DFT results

At the r2SCAN+rVV10 level, KNa₂BN₂ (I4/mmm) shows an E_form of -0.68 eV/atom.